DFT results

Compound & Symmetry & Theory & Result \\
\hline
tetragonal LaPt$_{2}$B$_{2}$C & I4/mmm & r²SCAN & B–C nearest-neighbor distance 1.48 Å; Pt–B nearest-neighbor distance 2.28 Å; La–C nearest-neighbor distance 2.75 Å \\
IrPdAl2 & P4/mmm & r²SCAN & Ir–Al nearest-neighbor distance 2.60 Å; Pd–Al nearest-neighbor distance 2.66 Å \\
orthorhombic Mg$_{5}$Ag$_{2}$In$_{4}$ & Pbam & r²SCAN & Mg–Ag nearest-neighbor distance 2.81 Å; Ag–In nearest-neighbor distance 2.89 Å; Mg–In nearest-neighbor distance 3.08 Å \\
La2TiIr4Ge3 & P-4m2 & r²SCAN & Ir–Ge nearest-neighbor distance 2.49 Å; Ti–Ir nearest-neighbor distance 2.56 Å; La–Ir nearest-neighbor distance 3.21 Å \\
monoclinic Sr$_{3}$Cu$_{2}$Ge$_{4}$ & C2/m & r²SCAN & Cu–Ge nearest-neighbor distance 2.38 Å; Sr–Cu nearest-neighbor distance 3.32 Å; Sr–Ge nearest-neighbor distance 3.32 Å \\
monoclinic CaNiPaS$_{4}$ & P2$_{1}$/m & r²SCAN & Ni–S nearest-neighbor distance 2.15 Å; Pa–S nearest-neighbor distance 2.64 Å; Ca–S nearest-neighbor distance 2.78 Å \\
orthorhombic CoRh$_{2}$TeO$_{8}$ & Cmmm & r2SCAN+U & Te–O nearest-neighbor distance 1.94 Å; Rh–O nearest-neighbor distance 1.95 Å; Co–O nearest-neighbor distance 1.98 Å \\
trigonal Gd$_{3}$AsS$_{2}$ & P-3m1 & r²SCAN & Gd–S nearest-neighbor distance 2.82 Å; Gd–As nearest-neighbor distance 2.87 Å \\
V3O7 & C2/c & r2SCAN+U & V–O nearest-neighbor distance 1.57 Å \\
rhombohedral Ba$_{7}$Pt(BO$_{3}$)$_{6}$ & R-3 & r²SCAN & B–O nearest-neighbor distance 1.36 Å; Pt–O nearest-neighbor distance 2.05 Å; Ba–O nearest-neighbor distance 2.64 Å \\
MgRh4Ga3 & Pmmm & r²SCAN & Rh–Ga nearest-neighbor distance 2.53 Å; Mg–Rh nearest-neighbor distance 2.61 Å \\
triclinic CmBr$_{4}$ & P-1 & r2SCAN+rVV10 & distance between nearest bromine atoms 2.44 Å; nearest-neighbour distance d(Cm–Br) 2.83 Å \\
cubic Nb$_{6}$PtCu & Pm-3 & r²SCAN & distance between nearest niobium atoms 2.56 Å; Nb–Pt nearest-neighbor distance 2.87 Å; Nb–Cu nearest-neighbor distance 2.88 Å \\
Rb2TaOCl5 & I4mm & r2SCAN+rVV10 & Ta–O nearest-neighbor distance 1.74 Å; Ta–Cl nearest-neighbor distance 2.40 Å; Rb–Cl nearest-neighbor distance 3.42 Å \\
Sc2Zr3Si4 & P21/c & r²SCAN & distance between nearest silicon atoms 2.46 Å; Zr–Si nearest-neighbor distance 2.67 Å; Sc–Si nearest-neighbor distance 2.80 Å \\
ZrCu7In5 & Imm2 & r²SCAN & distance between nearest copper atoms 2.52 Å; Cu–In nearest-neighbor distance 2.59 Å; Zr–In nearest-neighbor distance 2.96 Å \\
orthorhombic Y$_{4}$CSe$_{3}$ & Cmmm & r²SCAN & Y–C nearest-neighbor distance 2.51 Å; Y–Se nearest-neighbor distance 2.82 Å \\
monoclinic Cu$_{3}$Ag & C2/c & r²SCAN & distance between nearest copper atoms 2.53 Å; Cu–Ag nearest-neighbor distance 2.57 Å \\
rhombohedral Rh$_{3}$InSnS$_{2}$ & R-3m & r²SCAN & Rh–S nearest-neighbor distance 2.28 Å; Rh–Sn nearest-neighbor distance 2.76 Å; Rh–In nearest-neighbor distance 2.85 Å \\
CsBaUSe4 & Cmcm & r2SCAN+rVV10 & U–Se nearest-neighbor distance 2.64 Å; Ba–Se nearest-neighbor distance 3.30 Å; Cs–Se nearest-neighbor distance 3.38 Å \\
monoclinic La$_{3}$Pd$_{4}$Si$_{2}$ & C2/m & r²SCAN & Pd–Si nearest-neighbor distance 2.40 Å; La–Pd nearest-neighbor distance 3.14 Å \\
hexagonal Ti$_{6}$CoGa$_{2}$ & P-62m & r²SCAN & Ti–Co nearest-neighbor distance 2.40 Å; Ti–Ga nearest-neighbor distance 2.72 Å \\
monoclinic Fe$_{5}$Al$_{2}$SiB$_{2}$ & Pm & r²SCAN & Fe–B nearest-neighbor distance 2.02 Å; Fe–Si nearest-neighbor distance 2.27 Å; Al–B nearest-neighbor distance 2.39 Å \\
orthorhombic Sr$_{6}$Ni$_{2}$Ag & Immm & r²SCAN & distance between nearest nickel atoms 2.27 Å; Sr–Ni nearest-neighbor distance 3.03 Å; Sr–Ag nearest-neighbor distance 3.17 Å \\
hexagonal AgNiO$_{2}$ & P6$_{3}$/mmc & r²SCAN & Ni–O nearest-neighbor distance 1.95 Å; Ag–O nearest-neighbor distance 2.08 Å \\
MoSi2-type Hf2Cu & I4/mmm & r²SCAN & Hf–Cu nearest-neighbor distance 2.83 Å \\
orthorhombic C$_{9}$H$_{7}$FN$_{2}$O & P2$_{1}$2$_{1}$2$_{1}$ & r2SCAN+rVV10 & H–O nearest-neighbor distance 1.00 Å; H–N nearest-neighbor distance 1.02 Å; C–H nearest-neighbor distance 1.08 Å; C–N nearest-neighbor distance 1.34 Å; distance between nearest nitrogen atoms 1.34 Å; C–O nearest-neighbor distance 1.35 Å \\
monoclinic C$_{16}$H$_{16}$BrNO$_{5}$ & P2$_{1}$ & r2SCAN+rVV10 & H–O nearest-neighbor distance 0.98 Å; C–H nearest-neighbor distance 1.08 Å; C–O nearest-neighbor distance 1.21 Å; C–N nearest-neighbor distance 1.28 Å; distance between nearest carbon atoms 1.35 Å; C–Br nearest-neighbor distance 1.91 Å \\
trigonal Ti$_{3}$VSn$_{2}$N$_{2}$ & P3m1 & r²SCAN & V–N nearest-neighbor distance 2.05 Å; Ti–N nearest-neighbor distance 2.09 Å; V–Sn nearest-neighbor distance 2.87 Å; Ti–Sn nearest-neighbor distance 2.94 Å \\
hexagonal Ti$_{2}$NiAl$_{3}$ & P6$_{3}$/mmc & r²SCAN & Ni–Al nearest-neighbor distance 2.46 Å; Ti–Al nearest-neighbor distance 2.88 Å \\
orthorhombic Y$_{11}$Cu$_{4}$Zn$_{9}$ & Cmmm & r²SCAN & Y–Cu nearest-neighbor distance 2.78 Å; distance between nearest zinc atoms 2.83 Å; Cu–Zn nearest-neighbor distance 2.88 Å; Y–Zn nearest-neighbor distance 3.05 Å \\
cubic Sr$_{2}$CuFeO$_{6}$ & Fm-3m & r2SCAN+U & Fe–O nearest-neighbor distance 1.88 Å; Cu–O nearest-neighbor distance 1.95 Å; Sr–O nearest-neighbor distance 2.71 Å \\